Calculated properties

formula & space group & method & result \\
\hline
double perovskite LiLa$_{2}$TaO$_{6}$ & - & r²SCAN & mean surface energy of the equilibrium shape 0.98 J/m²; share of the equilibrium shape on its main form of face 34 %; flatness of the equilibrium shape 1.01; elongation of the equilibrium shape 1.11; sphericity of the equilibrium shape 0.93; formation energy of a 5 nm particle -3.292 eV per atom \\
Ti3Zn2Ga & Cmmm & GGA-PBEsol & mean surface energy of the equilibrium shape 1.99 J/m²; flatness of the equilibrium shape 1; elongation of the equilibrium shape 1.09; sphericity of the equilibrium shape 0.94; formation energy of a 5 nm particle -0.096 eV per atom \\
BiInO2 & Imma & r2SCAN+rVV10 & mean surface energy of the equilibrium shape 0.44 J/m²; share of the equilibrium shape on its main form of face 35 %; flatness of the equilibrium shape 1.56; elongation of the equilibrium shape 1.44; sphericity of the equilibrium shape 0.86; formation energy of a 5 nm particle -1.077 eV per atom \\